Calculations on rhombohedral CoAg in R-3m with PBE yield a cell volume (hexagonal axes, Z = 3) of 87.54 Å³.
Calculations on MgNb2O6 in Pbcn with HSE06+D3 yield a cell volume (Z = 4) of 396.4 Å³ and a volume per atom of 11.01 Å³.
Calculations on cubic Zr6Ni7Be16 in Fm-3m with r2SCAN yield a cell volume (Z = 4) of 1327 Å³.
With PBEsol, we obtain for TaNbCo3Ni in R3m a cell volume (hexagonal axes, 18 atoms) of 221.1 Å³ and a volume per atom of 12.28 Å³.
With r2SCAN, we obtain for CaLa2Ni9 in R-3m a cell volume (hexagonal axes, 36 atoms) of 531.0 Å³.
With HSE06, we obtain for monoclinic HfNb2TaC4 in P2/m a cell volume of 90.71 Å³ and a number of atoms in the cell of 8.
Calculations on Ba2LaSbO6 in R-3 with r2SCAN yield a cell volume (hexagonal axes, 30 atoms) of 484.9 Å³.
With r2SCAN, we obtain for ZnSF in C2 a cell volume (Z = 4) of 237.8 Å³.
With r2SCAN, we obtain for hexagonal HfSiC2 in P6_3mc a cell volume of 105.0 Å³ and a number of formula units Z of 2.
Calculations on orthorhombic FeSbO4 in Cmmm with r2SCAN yield a cell volume of 133.5 Å³, a number of formula units Z of 2 and a volume per atom of 11.13 Å³.
With LDA, we obtain for tetragonal Y2NbVO8 in I-4m2 a cell volume (Z = 2) of 322.6 Å³.
Calculations on orthorhombic Cd3Zn3C2Te2 in Cmm2 with PET-OMAD-S (machine-learned potential) yield a cell volume of 390.9 Å³ and a number of formula units Z of 2.
With PBE, we obtain for defect stannite ZnIn2Se4 in I-42m a cell volume (14 atoms) of 396.3 Å³.
With PBE, we obtain for monoclinic LaAsO3 in P2_1/m a cell volume (Z = 2) of 145.0 Å³.
Calculations on orthorhombic CsPd3Se3 in Fmmm with r2SCAN yield a cell volume (56 atoms) of 1544 Å³.
With r²SCAN+rVV10, we obtain for NbWMoTe6 in Cm a cell volume (18 atoms) of 466.2 Å³.